Computed values

InC [P-3] was studied in r2SCAN+rVV10, where its ρ$_{calc}$ equals 5.97 g cm⁻³, its decomposition energy ΔE$_{d}$ (compound minus competing phases) equals 30 meV/atom, its cohesive energy per atom equals 5.15 eV atom⁻¹ and its N(E$_{F}$) equals 0.22 per eV per atom. Within r2SCAN+rVV10, non-crystalline Si$_{0.66}$Y$_{0.23}$P$_{0.11}$O$_{1.94}$ (remark: a learned potential made the glass) is found to have a density d of 2.91 g cm⁻³. Within r²SCAN, GaTa3N6 [P21/m] is found to have a ρ$_{calc}$ of 10.80 g cm⁻³, a decomposition energy ΔE$_{d}$ (compound minus competing phases) of 94 meV/atom and a cohesive energy per atom of 6.60 eV atom⁻¹. Within r2SCAN+rVV10, orthorhombic AgSbS [Pnma] is found to have a ρ$_{calc}$ of 5.45 g cm⁻³, a decomposition energy ΔE$_{d}$ (compound minus competing phases) of 72 meV/atom and a cohesive energy per atom of 3.12 eV atom⁻¹.